First-principles data

hexagonal TiTa3S6 (P6322) | DFT-r2SCAN | volume of the conventional unit cell: 361.2 Å³ | number of formula units Z: 2 | volume per atom: 18.06 Å³
monoclinic Sn4SeS5 (Pm) | r2SCAN+D3(BJ) | volume of the conventional unit cell: 235.6 Å³ | number of formula units Z: 1 | volume per atom: 23.56 Å³
orthorhombic Tl2CdTe2 (Ibam) | DFT-r2SCAN | volume of the conventional unit cell: 725.6 Å³ | number of formula units Z: 4
LiEuBi (P63/mmc) | DFT-PBEsol | volume of the conventional unit cell: 155.6 Å³ | number of formula units Z: 2
monoclinic Li7Ta11N16 (P2/c) | DFT-r2SCAN | volume of the conventional unit cell: 665.0 Å³ | number of formula units Z: 2
BaSrAl8 (Cmmm) | MACE-MPA-0 (machine-learned potential) | volume of the conventional unit cell: 458.8 Å³ | number of atoms in the cell: 20
Ag2CdPbTe4 (I-42m) | SG4 | volume of the conventional unit cell (16 atoms): 537.1 Å³
triclinic C14H28Li4O20 (P-1) | r2SCAN+rVV10 | volume of the conventional unit cell (66 atoms): 571.6 Å³
tetragonal AgNiRhF6 (P42nm) | r2SCAN+U | volume of the conventional unit cell (18 atoms): 236.2 Å³
orthorhombic Sc5As3 (Pnma) | DFT-r2SCAN | volume of the conventional unit cell (32 atoms): 633.9 Å³
tetragonal Sc2Zr2Cu (I4/mmm) | DFT-PBEsol | volume of the conventional unit cell (Z = 2): 201.3 Å³
rhombohedral ZrTiCSe (R3m) | DFT (LDA) | volume of the conventional unit cell (hexagonal axes): 171.8 Å³ | number of atoms in the cell: 12
monoclinic SrCaSe4 (P2/c) | HSEsol | volume of the conventional unit cell (12 atoms): 332.3 Å³ | volume per atom: 27.69 Å³
beta-cristobalite silicon(IV) oxide (I-42d) | revPBE | volume of the conventional unit cell (12 atoms): 175.9 Å³
cubic Co4Hf3V (Im-3m) | DFT-r2SCAN | volume of the conventional unit cell (16 atoms): 239.4 Å³
rhombohedral InGa5B2N8 (R3m) | DFT-HSE06 | volume of the conventional unit cell (hexagonal axes): 502.4 Å³ | number of formula units Z: 3